hexagonal Sc-Zr-Al compound Sc2ZrAl6 [P6/mmm, hexagonal]
functional: HSE
electronic density of states near the Fermi level (within about 0.4 eV): 0.297 states/eV per atom

Pt2Al [Pmma], -3% biaxial strain in the (100) plane
functional: r²SCAN
electronic density of states near the Fermi level (within about 0.4 eV): 0.237 states/eV per atom
energy relative to the unstrained structure: 33.35 meV/atom
mean in-plane stress σ∥ (positive = tensile): -12.24 GPa